Calculated properties

Compound & Symmetry & Method & Electronic density of states at the Fermi level N(E$_F$) [per eV per atom] \\
\hline
VMo$_3$Cr$_4$ & Pmmm & r²SCAN & 0.40 \\
Mg$_3$Pd$_2$Zn$_7$ & R$\bar{3}$m & r²SCAN & 0.33 \\
La$_2$MgGa & Cmcm & r²SCAN & 0.74 \\
CeSbN & P4/nmm & r²SCAN & 0.47 \\
La$_4$Ag$_2$N & C2/m & r²SCAN & 0.69 \\
TiVTc$_2$ & Fm$\bar{3}$m & r²SCAN & 0.71 \\
TiO & Cm & r²SCAN+U & 0.11 \\
WMoNiP$_3$ & C2/m & r²SCAN & 0.41 \\
Ni$_3$Zn$_5$ & Cmmm & r²SCAN & 0.41 \\
YSc$_2$Rh & Cmcm & r²SCAN & 1.06 \\
Ni12GeSb3 & P4/mmm & r²SCAN & 0.77 \\
AcCu$_2$Al & R$\bar{3}$m & r²SCAN & 0.58 \\
NaPu₅Cl₁₂ & C2/m & r²SCAN+rVV10 & 0.71 \\
Cs$_2$RhBr$_6$ & Fm$\bar{3}$m & r²SCAN+rVV10 & 0.46 \\
LaScSe$_2$ & R$\bar{3}$m & r²SCAN & 0.56 \\
Ba$_2$Cu$_5$Si$_4$ & C2/m & r²SCAN & 0.31 \\
Ca$_3$PuTe$_4$ & P4/mmm & r²SCAN+rVV10 & 0.20 \\
Y$_2$Ru$_3$Zn & R$\bar{3}$m & r²SCAN & 0.57 \\
Sr2MnZn2As2O2 & I4/mmm & r²SCAN & 0.064 \\
Sc5SbSe4 & Immm & r²SCAN & 0.57 \\
HfZrNi$_6$ & P6$_3$/mmc & r²SCAN & 0.16 \\
Zr$_3$Rh$_2$ & P4/mmm & r²SCAN & 0.76 \\
Sc$_2$PtSi$_3$ & Fmmm & r²SCAN & 0.47 \\
Ca2LaAu2 & Pmmn & r²SCAN & 0.77 \\